{"compound": "Pt₃PdW₂", "space_group": "No. 25", "method": "r²SCAN", "permittivity at 633 nm (ε1)": 8.0, "permittivity at 633 nm (ε2)": 27}
{"compound": "ZnAu₁₂Ag₃", "space_group": "No. 123", "method": "r²SCAN", "states at Fermi level with spin-orbit coupling [per eV per atom]": 0.28}
{"compound": "SnGaSc₄N₂", "space_group": "No. 187", "method": "r²SCAN", "electrons per atom (filled shells, Sc 3d)": 1.7, "band centre from the Fermi level (filled shells, Sc 3d) [eV]": -2.52, "electrons per atom (filled shells, Ga 4s)": 1.3, "band centre from the Fermi level (filled shells, Ga 4s) [eV]": -5.61, "electrons per atom (filled shells, Ga 4p)": 2.3, "band centre from the Fermi level (filled shells, Ga 4p) [eV]": -1.81}
{"compound": "Y3ScS6", "space_group": "P21/m", "system": "at 600 K", "method": "r²SCAN", "median free path (heat carriers) [nm]": 14, "median speed (heat carriers) [km/s]": 2.9, "median lifetime (heat carriers) [ps]": 4.8}
{"compound": "NdLa₂Tl₃Se₆", "space_group": "No. 12", "method": "r2SCAN+rVV10 shifted to the HSE06 gap", "remark": "4f levels left out", "calculated onset above band gap [eV]": 0.98, "onset of direct absorption at 10 per μm [eV]": 3.61, "direct absorption at 589 nm [per μm]": 0.00, "efficiency of an ideal solar cell 0.5 μm thick by direct absorption [%]": 3.6}
{"compound": "Zn₄Cu₂Sr₉O₁₄", "space_group": "No. 12", "system": "T = 600 K", "method": "r²SCAN", "lattice thermal conductivity within one 100 nm grain (a) [W/(m K)]": 1.4, "lattice thermal conductivity within one 100 nm grain (b) [W/(m K)]": 2.1, "lattice thermal conductivity within one 100 nm grain (c) [W/(m K)]": 1.3}
{"compound": "RuV₃Zr₂ (0001)", "space_group": "No. 194", "system": "half a plane of Ru termination above Zr", "method": "r²SCAN", "work function [eV]": 3.3}
{"compound": "Ir3In4", "space_group": "R-3m", "method": "r²SCAN", "remark": "metallic, and in good metals electrons carry most of the heat", "bulk over shear modulus": 2.77, "longitudinal sound speed [km/s]": 4.22, "transverse sound speed [km/s]": 2.09, "mean sound speed [km/s]": 2.34, "Debye temperature [K]": 263, "minimum lattice thermal conductivity [W/(m K)]": 0.67}